DFT results

r2SCAN predicts that orthorhombic Y2Au4Ga5 [Fmmm] has an unscreened plasma frequency of 4.21 eV, a root-mean-square Fermi velocity of 6.63 ×10⁵ m/s, a ρ_0λ product of 19.6 ×10⁻¹⁶ Ω m², a lowest free-carrier plasma energy of 3.79 eV, a largest principal plasma frequency of 4.61 eV and a resistivity–mean free path product along the best axis of 17.2 ×10⁻¹⁶ Ω m².
r2SCAN predicts that TbMn6Sn6 [P6/mmm] has an unscreened plasma frequency of 3.70 eV, a root-mean-square Fermi velocity of 4.11 ×10⁵ m/s, a ρ_0λ product of 17.6 ×10⁻¹⁶ Ω m², a lowest free-carrier plasma energy of 3.24 eV, a largest principal plasma frequency of 3.91 eV and a resistivity–mean free path product along the best axis of 15.1 ×10⁻¹⁶ Ω m².
r2SCAN predicts that monoclinic CaNiGe [C2/m] has an unscreened plasma frequency of 3.41 eV, a root-mean-square Fermi velocity of 4.21 ×10⁵ m/s, a ρ_0λ product of 19.8 ×10⁻¹⁶ Ω m², a lowest free-carrier plasma energy of 2.70 eV, a largest principal plasma frequency of 4.08 eV and a resistivity–mean free path product along the best axis of 14.3 ×10⁻¹⁶ Ω m².
r2SCAN gives orthorhombic PdCu5Si2 [Immm] an unscreened plasma frequency of 6.15 eV, a root-mean-square Fermi velocity of 7.72 ×10⁵ m/s, a ρ_0λ product of 10.9 ×10⁻¹⁶ Ω m², a lowest free-carrier plasma energy of 5.57 eV, a largest principal plasma frequency of 6.48 eV and a resistivity–mean free path product along the best axis of 10.5 ×10⁻¹⁶ Ω m².
r2SCAN predicts that monoclinic La2PdAu [P2_1/m] has an unscreened plasma frequency of 4.09 eV, a root-mean-square Fermi velocity of 4.30 ×10⁵ m/s, a ρ_0λ product of 13.8 ×10⁻¹⁶ Ω m², a lowest free-carrier plasma energy of 3.69 eV, a largest principal plasma frequency of 4.44 eV and a resistivity–mean free path product along the best axis of 11.9 ×10⁻¹⁶ Ω m².
r2SCAN gives tetragonal CaPdAl3 [I4mm] an unscreened plasma frequency of 5.99 eV, a root-mean-square Fermi velocity of 8.34 ×10⁵ m/s, a ρ_0λ product of 11.7 ×10⁻¹⁶ Ω m², a lowest free-carrier plasma energy of 5.94 eV, a largest principal plasma frequency of 6.09 eV and a resistivity–mean free path product along the best axis of 11.4 ×10⁻¹⁶ Ω m².
r2SCAN gives Ca3Al11 [Immm] an unscreened plasma frequency of 4.41 eV, a root-mean-square Fermi velocity of 6.76 ×10⁵ m/s, a ρ_0λ product of 18.6 ×10⁻¹⁶ Ω m², a lowest free-carrier plasma energy of 3.87 eV, a largest principal plasma frequency of 5.00 eV and a resistivity–mean free path product along the best axis of 15.6 ×10⁻¹⁶ Ω m².
r2SCAN predicts that Rh3ZnC [Pm-3m] has an unscreened plasma frequency of 4.13 eV, a root-mean-square Fermi velocity of 3.49 ×10⁵ m/s and a ρ_0λ product of 10.5 ×10⁻¹⁶ Ω m².
r2SCAN gives orthorhombic Hf2ZrN [Cmmm] an unscreened plasma frequency of 3.73 eV, a root-mean-square Fermi velocity of 4.91 ×10⁵ m/s, a ρ_0λ product of 18.3 ×10⁻¹⁶ Ω m², a lowest free-carrier plasma energy of 2.99 eV, a largest principal plasma frequency of 4.28 eV and a resistivity–mean free path product along the best axis of 14.5 ×10⁻¹⁶ Ω m².
r2SCAN gives cubic ZrNi4In [F-43m] an unscreened plasma frequency of 3.13 eV, a root-mean-square Fermi velocity of 2.55 ×10⁵ m/s, a ρ_0λ product of 14.0 ×10⁻¹⁶ Ω m² and a spin polarization P of the electric current of 13 %.
r2SCAN predicts that orthorhombic MgRh2Al3 [Cmcm] has an unscreened plasma frequency of 6.00 eV, a root-mean-square Fermi velocity of 9.66 ×10⁵ m/s, a ρ_0λ product of 13.8 ×10⁻¹⁶ Ω m², a lowest free-carrier plasma energy of 5.13 eV, a largest principal plasma frequency of 6.65 eV and a resistivity–mean free path product along the best axis of 11.9 ×10⁻¹⁶ Ω m².
r2SCAN gives tetragonal Nb2NiPd [P4/mmm] an unscreened plasma frequency of 5.76 eV, a root-mean-square Fermi velocity of 4.59 ×10⁵ m/s, a ρ_0λ product of 7.28 ×10⁻¹⁶ Ω m², a lowest free-carrier plasma energy of 5.28 eV, a largest principal plasma frequency of 5.99 eV and a resistivity–mean free path product along the best axis of 6.94 ×10⁻¹⁶ Ω m².